At the r2SCAN+U level, tetragonal BaYCuFeO<sub>5</sub> in P4mm shows a formation energy of -2.49 eV/atom.

According to RPA@PBEsol, tetragonal RuPt in P4/nmm (remark: doubtful: it includes the strain energy of another functional's geometry) has a formation energy of -0.03 eV/atom.

According to r2SCAN+U, hexagonal K<sub>2</sub>MnF<sub>6</sub> in P6<sub>3</sub>mc has a formation energy of -2.94 eV/atom.

According to DFT-r2SCAN, orthorhombic Ni<sub>5</sub>Pt<sub>2</sub>Si<sub>3</sub> in Cmc2<sub>1</sub> has a formation energy of -0.48 eV/atom.